Simulation summary

r²SCAN run on tetragonal MoMn3Pt12 (P4/mmm, No. 123) finished: states at the Fermi level per eV per atom of its element (Mo 4d) = 1.23, states at the Fermi level per eV per atom of its element (Mn 3d) = 0.19, states at the Fermi level per eV per atom of its element (Pt 5d) = 0.74
r²SCAN run on rhombohedral Ti3Rh4Zn (R-3m, No. 166) finished: states at the Fermi level per eV per atom of its element (Ti 3d) = 1.58, states at the Fermi level per eV per atom of its element (Rh 4d) = 0.87, states at the Fermi level per eV per atom of its element (Zn 3d) = 0.012
r2SCAN+rVV10 run on monoclinic PdPtSb6 (C2/m, No. 12) finished: states at the Fermi level per eV per atom of its element (Pd 4d) = 0.50, states at the Fermi level per eV per atom of its element (Pt 5d) = 0.45, states at the Fermi level per eV per atom of its element (Sb 5s) = 0.13, states at the Fermi level per eV per atom of its element (Sb 5p) = 0.46
r2SCAN+rVV10 run on Y8GeP3Te3 (R-3m) finished: states at the Fermi level per eV per atom of its element (Y 4d) = 0.68, states at the Fermi level per eV per atom of its element (Ge 4s) = 0.005, states at the Fermi level per eV per atom of its element (Ge 4p) = 0.051, states at the Fermi level per eV per atom of its element (P 3p) = 0.061, states at the Fermi level per eV per atom of its element (Te 5s) = 0.003, states at the Fermi level per eV per atom of its element (Te 5p) = 0.082
r²SCAN run on tetragonal La2Rh3ZnSn4 (P-4m2, No. 115) finished: states at the Fermi level per eV per atom of its element (La 5d) = 0.76, states at the Fermi level per eV per atom of its element (La 4f) = 0.093, states at the Fermi level per eV per atom of its element (Rh 4d) = 0.59, states at the Fermi level per eV per atom of its element (Zn 3d) = 0.013, states at the Fermi level per eV per atom of its element (Sn 5s) = 0.035, states at the Fermi level per eV per atom of its element (Sn 5p) = 0.44
r²SCAN run on TaV5Cr6 (Cmmm) finished: states at the Fermi level per eV per atom of its element (Ta 5d) = 0.66, states at the Fermi level per eV per atom of its element (V 3d) = 0.90, states at the Fermi level per eV per atom of its element (Cr 3d) = 0.67
r²SCAN run on hexagonal YZrNi4Ga2 (P-6m2, No. 187) finished: states at the Fermi level per eV per atom of its element (Y 4d) = 0.69, states at the Fermi level per eV per atom of its element (Zr 4d) = 0.86, states at the Fermi level per eV per atom of its element (Ni 3d) = 0.41, states at the Fermi level per eV per atom of its element (Ga 4s) = 0.026, states at the Fermi level per eV per atom of its element (Ga 4p) = 0.70
r²SCAN run on ErPtAl (Pnma) finished: states at the Fermi level per eV per atom of its element (Er 5d) = 0.50, states at the Fermi level per eV per atom of its element (Pt 5d) = 0.14, states at the Fermi level per eV per atom of its element (Al 3p) = 0.38
r²SCAN run on cubic Rh2ZrGa (Fm-3m, No. 225) finished: states at the Fermi level per eV per atom of its element (Rh 4d) = 0.94, states at the Fermi level per eV per atom of its element (Zr 4d) = 0.47, states at the Fermi level per eV per atom of its element (Ga 4s) = 0.022, states at the Fermi level per eV per atom of its element (Ga 4p) = 0.51
r²SCAN run on monoclinic Zr4TiBi (C2/c, No. 15) finished: states at the Fermi level per eV per atom of its element (Zr 4d) = 1.06, states at the Fermi level per eV per atom of its element (Ti 3d) = 0.73, states at the Fermi level per eV per atom of its element (Bi 6s) = 0.012, states at the Fermi level per eV per atom of its element (Bi 6p) = 0.26
r²SCAN run on Ba2NiCuIn6 (R-3m) finished: states at the Fermi level per eV per atom of its element (Ba 5d) = 0.43, states at the Fermi level per eV per atom of its element (Ni 3d) = 0.45, states at the Fermi level per eV per atom of its element (Cu 3d) = 0.15, states at the Fermi level per eV per atom of its element (In 5s) = 0.086, states at the Fermi level per eV per atom of its element (In 5p) = 0.27
r²SCAN run on orthorhombic Ca2Ag5Al5 (Pmmm, No. 47) finished: states at the Fermi level per eV per atom of its element (Ca 3d) = 0.43, states at the Fermi level per eV per atom of its element (Ag 4d) = 0.052, states at the Fermi level per eV per atom of its element (Al 3p) = 0.37
r²SCAN run on trigonal Mg3RhCu2 (P-3m1, No. 164) finished: states at the Fermi level per eV per atom of its element (Rh 4d) = 0.55, states at the Fermi level per eV per atom of its element (Cu 3d) = 0.072
r²SCAN run on orthorhombic Zr3Pd2N (Cmmm, No. 65) finished: states at the Fermi level per eV per atom of its element (Zr 4d) = 0.89, states at the Fermi level per eV per atom of its element (Pd 4d) = 0.20, states at the Fermi level per eV per atom of its element (N 2p) = 0.071
r²SCAN run on hexagonal BaNi6Ga4 (P-6m2, No. 187) finished: states at the Fermi level per eV per atom of its element (Ba 5d) = 0.47, states at the Fermi level per eV per atom of its element (Ni 3d) = 0.59, states at the Fermi level per eV per atom of its element (Ga 4s) = 0.065, states at the Fermi level per eV per atom of its element (Ga 4p) = 0.36
r²SCAN run on Ba3AuIn3Ge2 (P-62m) finished: states at the Fermi level per eV per atom of its element (Ba 5d) = 0.28, states at the Fermi level per eV per atom of its element (Au 5d) = 0.070, states at the Fermi level per eV per atom of its element (In 5s) = 0.074, states at the Fermi level per eV per atom of its element (In 5p) = 0.31, states at the Fermi level per eV per atom of its element (Ge 4s) = 0.019, states at the Fermi level per eV per atom of its element (Ge 4p) = 0.39